Formula	Symmetry	Functional	Mean distance from the I site to its first shell of neighbours [Å]
VRbOI₄	C2/m, No. 12	r2SCAN+D3(BJ)	2.802